Ta$_3$BiO$_9$ in P2$_1$/m, hole carriers by HSE06 + spin-orbit coupling → maximum PF/τ at 300 K 11 ×10¹⁰ W/(m K² s), maximum PF/τ at 600 K 20 ×10¹⁰ W/(m K² s), maximum PF/τ at 900 K 24 ×10¹⁰ W/(m K² s)
Ca$_2$SrPN in P4/mmm, free carriers (electrons) by HSE06 + spin-orbit coupling → maximum power factor divided by relaxation time at 600 K with a Seebeck coefficient magnitude of at least 100 μV/K 9.6 ×10¹⁰ W/(m K² s), maximum power factor divided by relaxation time at 900 K with a Seebeck coefficient magnitude of at least 100 μV/K 22 ×10¹⁰ W/(m K² s)
MgBa$_2$As$_2$ in Cmc2$_1$, free carriers (electrons) by r2SCAN + spin-orbit coupling → maximum power factor divided by relaxation time at 300 K with a Seebeck coefficient magnitude of at least 100 μV/K 3.6 ×10¹⁰ W/(m K² s), maximum power factor divided by relaxation time at 600 K with a Seebeck coefficient magnitude of at least 100 μV/K 12 ×10¹⁰ W/(m K² s), maximum power factor divided by relaxation time at 900 K with a Seebeck coefficient magnitude of at least 100 μV/K 28 ×10¹⁰ W/(m K² s)
Li3Ga(BO3)2 in P-1, electrons by HSE06 + spin-orbit coupling → maximum PF/τ at 300 K 3.3 ×10¹⁰ W/(m K² s), maximum PF/τ at 600 K 9.1 ×10¹⁰ W/(m K² s), maximum PF/τ at 900 K 16 ×10¹⁰ W/(m K² s)
In$_2$Se$_2$S in I4$_1$md, free carriers (electrons) by HSE06 + spin-orbit coupling → maximum PF/τ at 300 K 2.0 ×10¹⁰ W/(m K² s), maximum PF/τ at 600 K 5.3 ×10¹⁰ W/(m K² s), maximum PF/τ at 900 K 9.3 ×10¹⁰ W/(m K² s)
T2-Al$_2$MgC$_2$, free carriers (electrons) by r2SCAN + spin-orbit coupling → maximum PF/τ at 300 K 16 ×10¹⁰ W/(m K² s), maximum PF/τ at 600 K 44 ×10¹⁰ W/(m K² s), maximum PF/τ at 900 K 76 ×10¹⁰ W/(m K² s)
AlCdAsSe in R3m, hole carriers by HSE06 + spin-orbit coupling → maximum power factor divided by relaxation time at 300 K with a Seebeck coefficient magnitude of at least 100 μV/K 5.7 ×10¹⁰ W/(m K² s), maximum power factor divided by relaxation time at 600 K with a Seebeck coefficient magnitude of at least 100 μV/K 23 ×10¹⁰ W/(m K² s)
K$_2$SiP$_2$ in Ibam, hole carriers by HSE06 + spin-orbit coupling → maximum PF/τ at 300 K 10 ×10¹⁰ W/(m K² s), maximum PF/τ at 600 K 22 ×10¹⁰ W/(m K² s), maximum PF/τ at 900 K 30 ×10¹⁰ W/(m K² s)
SnZnAsP in Cc, free carriers (electrons) by HSE06 + spin-orbit coupling → maximum PF/τ at 300 K 11 ×10¹⁰ W/(m K² s), maximum PF/τ at 600 K 38 ×10¹⁰ W/(m K² s), maximum PF/τ at 900 K 78 ×10¹⁰ W/(m K² s)
ordered Ba0.5Ca0.5ZrO3 in Imm2, holes by HSE06 + spin-orbit coupling → maximum PF/τ at 300 K 23 ×10¹⁰ W/(m K² s), maximum PF/τ at 600 K 37 ×10¹⁰ W/(m K² s), maximum PF/τ at 900 K 43 ×10¹⁰ W/(m K² s)
In$_4$SiS$_4$ in Cc, hole carriers by r2SCAN + spin-orbit coupling (remark: The undoped crystal's own electrons and holes change the coefficient by 10 μV/K or more up to 10¹⁸ per cm³ at 900 K, and the second set's often at heavier doping and lower temperature too. Those values hang on the gap, and on giving electrons and holes the same relaxation time. r2SCAN usually makes a gap too narrow. HSE06 gives these bands a gap of 1.18 eV) → maximum PF/τ at 300 K 11 ×10¹⁰ W/(m K² s), maximum PF/τ at 600 K 20 ×10¹⁰ W/(m K² s), maximum PF/τ at 900 K 27 ×10¹⁰ W/(m K² s)
ilmenite-type VCuO$_3$ in R-3, hole carriers by HSE06 + spin-orbit coupling → maximum PF/τ at 300 K 35 ×10¹⁰ W/(m K² s), maximum PF/τ at 600 K 35 ×10¹⁰ W/(m K² s), maximum PF/τ at 900 K 32 ×10¹⁰ W/(m K² s)
Ba5Ti2N6 in P-1, electrons by r2SCAN + spin-orbit coupling → maximum PF/τ at 300 K 4.5 ×10¹⁰ W/(m K² s), maximum PF/τ at 600 K 11 ×10¹⁰ W/(m K² s), maximum PF/τ at 900 K 16 ×10¹⁰ W/(m K² s)
Ga$_2$CaBa$_2$P$_4$ in C2/m, free carriers (electrons) by HSE06 + spin-orbit coupling → maximum PF/τ at 300 K 9.5 ×10¹⁰ W/(m K² s), maximum PF/τ at 600 K 25 ×10¹⁰ W/(m K² s), maximum PF/τ at 900 K 37 ×10¹⁰ W/(m K² s)
AlGaN$_2$ in Pmc2$_1$, free carriers (electrons) by r2SCAN + spin-orbit coupling → maximum PF/τ at 300 K 2.1 ×10¹⁰ W/(m K² s), maximum PF/τ at 600 K 5.7 ×10¹⁰ W/(m K² s), maximum PF/τ at 900 K 10 ×10¹⁰ W/(m K² s)
PrKS$_2$ in R-3m, hole carriers by r2SCAN + spin-orbit coupling → maximum PF/τ at 300 K 6.8 ×10¹⁰ W/(m K² s), maximum PF/τ at 600 K 27 ×10¹⁰ W/(m K² s), maximum PF/τ at 900 K 46 ×10¹⁰ W/(m K² s)
lithium aluminium chloride (LiAlCl$_4$) in P2$_1$/c, free carriers (electrons) by r2SCAN + spin-orbit coupling → maximum PF/τ at 300 K 2.9 ×10¹⁰ W/(m K² s), maximum PF/τ at 600 K 7.9 ×10¹⁰ W/(m K² s), maximum PF/τ at 900 K 13 ×10¹⁰ W/(m K² s)
Bi$_4$Sr$_3$BaO$_{12}$ in P1, free carriers (electrons) by HSE06 + spin-orbit coupling → maximum power factor divided by relaxation time at 300 K with a Seebeck coefficient magnitude of at least 100 μV/K 2.5 ×10¹⁰ W/(m K² s), maximum power factor divided by relaxation time at 600 K with a Seebeck coefficient magnitude of at least 100 μV/K 18 ×10¹⁰ W/(m K² s)
CsAsF6 in R-3, electrons by HSE06 + spin-orbit coupling → maximum PF/τ at 300 K 3.6 ×10¹⁰ W/(m K² s), maximum PF/τ at 600 K 9.4 ×10¹⁰ W/(m K² s), maximum PF/τ at 900 K 15 ×10¹⁰ W/(m K² s)
CdCu$_2$SiTe$_2$Se$_2$ in Fmm2, hole carriers by r2SCAN + spin-orbit coupling (remark: The undoped crystal's own electrons and holes change the coefficient by 10 μV/K or more up to 10¹⁸ per cm³ at 600 K and up to 10¹⁹ at 900 K, and the second set's often at heavier doping and lower temperature too. Those values, of which some even have their sign reversed, hang on the gap, and on giving electrons and holes the same relaxation time. r2SCAN usually makes a gap too narrow. HSE06 gives these bands a gap of 1.08 eV) → maximum PF/τ at 300 K 16 ×10¹⁰ W/(m K² s), maximum PF/τ at 600 K 42 ×10¹⁰ W/(m K² s), maximum PF/τ at 900 K 65 ×10¹⁰ W/(m K² s)
Sb$_4$O$_5$Cl$_2$ in P2$_1$/c, free carriers (electrons) by r2SCAN + spin-orbit coupling → maximum PF/τ at 300 K 5.5 ×10¹⁰ W/(m K² s), maximum PF/τ at 600 K 16 ×10¹⁰ W/(m K² s), maximum PF/τ at 900 K 26 ×10¹⁰ W/(m K² s)
brannerite-type ZnV2O6 in C2/m, holes by r2SCAN + spin-orbit coupling → maximum PF/τ at 300 K 12 ×10¹⁰ W/(m K² s), maximum PF/τ at 600 K 29 ×10¹⁰ W/(m K² s), maximum PF/τ at 900 K 39 ×10¹⁰ W/(m K² s)
Te in R-3, electrons by r2SCAN + spin-orbit coupling (remark: The undoped crystal's own electrons and holes change the coefficient by 10 μV/K or more up to 10¹⁸ per cm³ at 600 K and up to 10²⁰ at 900 K, and the second set's often at heavier doping and lower temperature too. Those values, of which some even have their sign reversed, hang on the gap, and on giving electrons and holes the same relaxation time. r2SCAN usually makes a gap too narrow. HSE06 gives these bands a gap of 0.77 eV) → maximum PF/τ at 300 K 41 ×10¹⁰ W/(m K² s), maximum PF/τ at 600 K 96 ×10¹⁰ W/(m K² s), maximum PF/τ at 900 K 130 ×10¹⁰ W/(m K² s)
AuKTe in P6$_3$/mmc, free carriers (electrons) by r2SCAN + spin-orbit coupling (remark: The undoped crystal's own electrons and holes change the coefficient by 10 μV/K or more up to 10¹⁹ per cm³ at 300 K, up to 10¹⁹ at 600 K and up to 10²⁰ at 900 K, and the second set's often at heavier doping and lower temperature too. Those values hang on the overlap, and on giving electrons and holes the same relaxation time. r2SCAN can close a real gap) → maximum PF/τ at 300 K 3.5 ×10¹⁰ W/(m K² s), maximum PF/τ at 600 K 9.0 ×10¹⁰ W/(m K² s), maximum PF/τ at 900 K 13 ×10¹⁰ W/(m K² s)